Computed values

Task: estimate the MACE-MPA-0 (machine-learned potential) result for CaLaPO [R3̄m, #166].
Answer: cell volume V (hexagonal axes, 24 atoms) 542.4 Å³ and volume per atom 22.60 Å³

Q: What does r²SCAN give for PdLi6 [R-3m]?
A: The unit-cell volume (hexagonal axes) is 344.8 Å³ and the number of formula units Z is 3.

Q: What does HSE06 give for NbPbSrNaO₆ [F4̄3m, #216]?
A: The unit cell volume is 541.7 Å³ and the number of formula units Z is 4.

Task: estimate the r²SCAN result for Y3Rh2Ge2 [Pbcm].
Answer: conventional cell volume 575.7 Å³ and number of atoms in the cell 28